- InPt2Sc4 (P6_3/mmc): r²SCAN ε_1 at 633 nm -3.6, imaginary permittivity ε″ at 633 nm 11
- 1L-HfSSe/1L-SnS: r2SCAN+rVV10 with HSE06 band edges band offset CBM(HfSSe) − CBM(SnS) -1.612 eV
- LaSiTe3 (P2_1/c): r2SCAN+rVV10 shifted to the HSE06 gap calculated absorption onset energy minus bandgap 0.22 eV, optical absorption edge at 10 μm⁻¹ (direct transitions only) 2.52 eV, direct contribution to the absorption coefficient at 589 nm 0.00 per μm, theoretical maximum power conversion efficiency of a 0.5 μm thick solar cell from direct absorption 15.3 %
- FeNb (R-3m): PBEsol+DMFT at 600 K with a fixed double counting, paramagnetic calculated paramagnetic-phase band gap from dynamical mean-field theory 0.0 eV, m*/m_band (DMFT) 1.97, γ_DMFT per f.u. 20.0 mJ/(mol K²), largest equal-time local moment along one axis in DMFT 2.03 μ_B, long-lived local magnetic moment (DMFT) 0.96 μ_B
- F-43m CdTe(111)B on Pnma Ca2Ge(001), fit 2: r2SCAN+rVV10 with HSE06 band edges band offset VBM(CdTe) − VBM(Ca2Ge) -1.37 eV, band offset CBM(CdTe) − CBM(Ca2Ge) -0.770 eV
- BiGaNi2Zr2 (I-42d): r2SCAN with spin–orbit coupling (remark: The undoped crystal's own electrons and holes change the coefficient by 10 μV/K or more up to 10¹⁹ per cm³ at 600 K and up to 10²⁰ at 900 K, and the second set's often at heavier doping and lower temperature too. Those values, of which some even have their sign reversed, hang on the gap, and on giving electrons and holes the same relaxation time. HSE06 gives these bands a gap of 0.60 eV) intrinsic S_aa(300 K) -400 uV/K, intrinsic S_aa(600 K) -220 uV/K, intrinsic S_aa(900 K) -204 uV/K, Seebeck tensor component S_cc at room temperature without doping -137 uV/K, Seebeck tensor component S_cc at 600 K without doping -186 uV/K, Seebeck tensor component S_cc at 900 K without doping -196 uV/K
- Mo2PtPd3 (Pmm2): HSE12s density of states within about 0.2 eV of the Fermi energy 0.510 states/eV per atom
- SnS2 (R-3m): r2SCAN+rVV10 ΔE_f -0.52 eV per atom [experiment: SnS2 (hexagonal, P-3m1): formation enthalpy -153.6 kJ/mol (298.15 K)]